{"formula": "ZrGeTeSe₃", "sg": "Cmc2₁", "xc": "r²SCAN+rVV10 shifted to the HSE06 gap", "refractive index at 589 nm (along a)": 2.71, "refractive index at 589 nm (along b)": 3.33, "refractive index at 589 nm (along c)": 3.79}
{"formula": "ErCeK₂Se₄", "sg": "P2/m", "xc": "r²SCAN+rVV10 shifted to the HSE06 gap", "refractive index at 589 nm (perpendicular to the ab plane)": 2.08, "refractive index at 589 nm (along b)": 2.21, "refractive index at 589 nm (along a)": 2.21}
{"formula": "In₂CdF₄", "sg": "I4/mmm", "xc": "r²SCAN+rVV10 shifted to the HSE06 gap", "refractive index at 589 nm (across c)": 3.57, "refractive index at 589 nm (along c)": 3.14}
{"formula": "PuPtMgO₆", "sg": "P3̄1c", "xc": "r²SCAN shifted to the HSE06 gap", "refractive index at 589 nm (across c)": 2.94, "refractive index at 589 nm (along c)": 2.31}
{"formula": "tin(IV) fluoride (SnF₄)", "sg": "I4₁/a", "xc": "r²SCAN shifted to the HSE06 gap", "refractive index at 589 nm (across c)": 1.56, "refractive index at 589 nm (along c)": 1.58}
{"formula": "UBaBr₆", "sg": "Cc", "xc": "r²SCAN+rVV10 shifted to the HSE06 gap", "refractive index at 589 nm (at 31° from c)": 1.80, "refractive index at 589 nm (at 19° from a)": 1.83, "refractive index at 589 nm (along b)": 1.84}
{"formula": "C₁₄H₁₈Br₂N₂S₂", "sg": "P1̄", "xc": "r²SCAN+rVV10 shifted to the HSE06 gap", "refractive index at 589 nm (at 43° from b)": 1.62, "refractive index at 589 nm (at 15° from c)": 1.90, "refractive index at 589 nm (at 45° from a)": 2.30}
{"formula": "ZnBa₂S₂F₂", "sg": "P4̄m2", "xc": "r²SCAN shifted to the HSE06 gap", "refractive index at 589 nm (across c)": 2.15, "refractive index at 589 nm (along c)": 2.06}
{"formula": "NbCrI₆", "sg": "Cm", "xc": "r²SCAN+U+rVV10 shifted to the HSE06 gap", "refractive index at 589 nm (at 43° from a)": 2.56, "refractive index at 589 nm (along b)": 2.75, "refractive index at 589 nm (at 44° from c)": 3.23}
{"formula": "K2PbMnI6", "sg": "R-3", "xc": "r²SCAN+U+rVV10 shifted to the HSE06 gap", "refractive index at 589 nm (across c)": 2.28, "refractive index at 589 nm (along c)": 2.25}
{"formula": "K3CmF8", "sg": "I4/mmm", "xc": "r²SCAN shifted to the HSE06 gap", "refractive index at 589 nm (across c)": 1.80, "refractive index at 589 nm (along c)": 1.24}
{"formula": "Al₃Sr₅F₁₉", "sg": "I4/m", "xc": "r²SCAN shifted to the HSE06 gap", "refractive index at 589 nm (across c)": 1.45, "refractive index at 589 nm (along c)": 1.46}